r2SCAN+rVV10 gives CsHICl [Pm] a field gradient Vzz (Cl) of 21.2 ×10²¹ V/m², a field gradient's asymmetry (Cl) of 0.08, a quadrupole coupling size (Cl) of 41.9 MHz and a highest NQR line (Cl) of 21.0 MHz.
DFT (r2SCAN) gives Y2InSi2 [P4/mbm] a field gradient Vzz (Si) of -3.59 ×10²¹ V/m² and a field gradient's asymmetry (Si) of 0.19.
r2SCAN+rVV10 predicts that Ag3ZrCl7 [Cm] has a field gradient Vzz (Zr) of 1.71 ×10²¹ V/m², a field gradient's asymmetry (Zr) of 0.04, a quadrupole coupling size (Zr) of 7.26 MHz and a highest NQR line (Zr) of 2.18 MHz.
r2SCAN+rVV10 predicts that C12H20N2O6 [P-1] has a field gradient Vzz (N) of -6.08 ×10²¹ V/m², a field gradient's asymmetry (N) of 0.31, a quadrupole coupling size (N) of 3.01 MHz and a highest NQR line (N) of 2.49 MHz.
DFT (r2SCAN) predicts that TaSbO5 [C2/c] has a field gradient Vzz (Ta) of -56.9 ×10²¹ V/m², a field gradient's asymmetry (Ta) of 0.48, a quadrupole coupling size (Ta) of 4359 MHz, a highest NQR line (Ta) of 911 MHz, a field gradient Vzz (Sb) of 10.1 ×10²¹ V/m² and a field gradient's asymmetry (Sb) of 0.83.
DFT (r2SCAN) predicts that Zr3Fe [Immm] has a field gradient Vzz (Fe) of 1.20 ×10²¹ V/m² and a field gradient's asymmetry (Fe) of 0.04.
DFT (r2SCAN) predicts that Sr2AgZnN [P21/m] has a field gradient Vzz (N) of 2.02 ×10²¹ V/m², a field gradient's asymmetry (N) of 0.15, a quadrupole coupling size (N) of 0.999 MHz and a highest NQR line (N) of 0.786 MHz.
r2SCAN+rVV10 gives ZnAs2F8 [C2/c] a field gradient Vzz (Zn) of -1.43 ×10²¹ V/m², a field gradient's asymmetry (Zn) of 0.60, a quadrupole coupling size (Zn) of 4.23 MHz, a highest NQR line (Zn) of 1.20 MHz, a field gradient Vzz (As) of -24.3 ×10²¹ V/m² and a field gradient's asymmetry (As) of 0.07.